{"compound": "Sr2Ca4TeSe5", "space_group": "No. 5", "method": "vdW-DF-C09", "volume of the conventional unit cell (Z = 2) [Å³]": 669.9}
{"compound": "DyAuSn", "space_group": "P63mc", "method": "DFT (r2SCAN)", "volume of the conventional unit cell [Å³]": 140.2, "number of formula units Z": 2}
{"compound": "Ga2Sb2Te5Se", "space_group": "No. 8", "method": "rVV10", "volume of the conventional unit cell [Å³]": 672.7, "number of atoms in the cell": 20}
{"compound": "Ca2RuAgO6", "space_group": "R3", "method": "DFT (PBEsol)", "volume of the conventional unit cell (hexagonal axes) [Å³]": 374.1, "number of atoms in the cell": 30}
{"compound": "HfS2", "space_group": "No. 60", "method": "Hartree-Fock+SOC", "volume of the conventional unit cell (Z = 4) [Å³]": 285.0, "volume per atom [Å³]": 23.75}
{"compound": "LiAgSnNi3O8", "space_group": "No. 160", "method": "PET-OMat-S (machine-learned potential)", "volume of the conventional unit cell (hexagonal axes, Z = 3) [Å³]": 480.1}
{"compound": "hexagonal NbB2", "method": "LAK", "volume of the conventional unit cell (3 atoms) [Å³]": 28.22}
{"compound": "Co2Al", "space_group": "No. 63", "method": "DFT (r2SCAN)", "volume of the conventional unit cell [Å³]": 137.4, "number of formula units Z": 4}
{"compound": "Cd3Al2Se6", "space_group": "No. 146", "method": "DFT (r2SCAN)", "volume of the conventional unit cell (hexagonal axes, 33 atoms) [Å³]": 915.7, "volume per atom [Å³]": 27.75}
{"compound": "W2ReO9", "space_group": "Cmmm", "method": "PET-OMat-S (machine-learned potential)", "volume of the conventional unit cell (Z = 2) [Å³]": 371.2, "volume per atom [Å³]": 15.47}
{"compound": "NbCu3", "space_group": "Fm-3m", "method": "mBEEF", "volume of the conventional unit cell (16 atoms) [Å³]": 207.1}
{"compound": "CoGeN2", "space_group": "No. 194", "method": "MACE-MPA-0 (machine-learned potential)", "remark": "doubtful: it relaxed to a cell whose proportions differ from the given one's by over 8%", "volume of the conventional unit cell (Z = 2) [Å³]": 80.27}